Calculated properties

1. Ca3AlV12O32 in P1: HSE06 mean atomic volume 13.4 Å³/atom
2. LaYMg3 in Imma: r²SCAN 5d-projected electron count per La site in the occupied bands 3.0, normalized first moment of the occupied La 5d projected density of states about EF -1.10 eV, 4f-projected electron count per La site in the occupied bands 0.1, normalized first moment of the occupied La 4f projected density of states about EF -0.62 eV, 4d-projected electron count per Y site in the occupied bands 2.5, normalized first moment of the occupied Y 4d projected density of states about EF -1.10 eV
3. Co2Al3Si in Fd-3m, cubic: r²SCAN wavelength at the reflectance minimum 420 nm, dip reflectance 40 %
4. TaV3Mo8 in Cmmm, orthorhombic: r²SCAN average volume of tantalum atoms by Bader partitioning 14.8 Å3, average volume of vanadium atoms by Bader partitioning 11.6 Å3, average volume of molybdenum atoms by Bader partitioning 16.6 Å3
5. FrFeF6 in R-3m, rhombohedral: r²SCAN E_f -2.38 eV per atom
6. PbGeS2 in Amm2, orthorhombic: SCAN+rVV10 calculated energy band gap 0.75 eV
7. CaCrO(AsO4) in C2/c: r²SCAN+U principal component of the electric field gradient at the calcium site 5.53 ×10²¹ V/m², Ca quadrupolar asymmetry parameter ηQ 0.75, modulus of the calcium nuclear quadrupole coupling e²Qq/h 5.45 MHz, highest NQR transition frequency for Ca 1.10 MHz, principal component of the electric field gradient at the chromium site -14.1 ×10²¹ V/m², Cr quadrupolar asymmetry parameter ηQ 0.01
8. Bi3CuO6 in P21, monoclinic: r²SCAN Néel temperature 107 K, mean-field estimate of the ordering temperature 261 K, θCW -199 K, bandwidth of spin-wave excitations 363 meV, maximum spin-wave velocity 140 km/s, minimum magnon velocity v_min 22 km/s
9. Tl2Fe3S4 in Ibam: r²SCAN + SOC magneto-crystalline anisotropy energy density K_MCA 0.30 MJ/m³, magnetic anisotropy energy (MAE) 0.12 meV per magnetic atom
10. 4H-SiC(0001) contacted by Sc5Si3: r²SCAN energy per unit interface area 1.44 J m⁻²
11. Mo4Cu3Pt in Fmm2, orthorhombic: LAK average DOS within approximately ±0.2 eV of the Fermi level 0.607 states/eV per atom
12. SrFe3Cr9O19 in P63/mmc, hexagonal: r²SCAN+U shifted to the HSE06 gap calculated absorption onset relative to the band gap 0.28 eV, direct absorption edge (α = 10 μm⁻¹) 2.48 eV, direct-transition absorption coefficient α(589 nm) 0.67 per μm, limiting efficiency of a 0.5-micrometre-thick solar cell based on the direct absorption spectrum 20.0 %
13. ternary skutterudite Ge3Ir2Se3: r²SCAN mh (∥ ab) 0.17 m_e, hole effective mass along c 0.18 m_e
14. Mn2Au(110) [I4/mmm] contact to Fe3Al2Si3(001) [P-1]: r²SCAN+rVV10 with HSE06 band edges (remark: this method failed a lab check: a barrier's change between two metals on one substrate) electron Schottky barrier 0.81 eV, hole Schottky barrier 0.19 eV
15. iodine chloride in P21/c, monoclinic: r²SCAN+rVV10 shifted to the HSE06 gap long-wavelength index of refraction 2.40, electronic contribution to the dielectric constant 5.75, refractive index at a wavelength of 589 nm 2.66, optical birefringence (λ → ∞) 1.082, birefringence at 589 nm 1.423, direct absorption edge (α = 1 μm⁻¹) 2.53 eV
16. BiInSe3 in Pnma: r²SCAN+rVV10 bulk modulus B0 36 GPa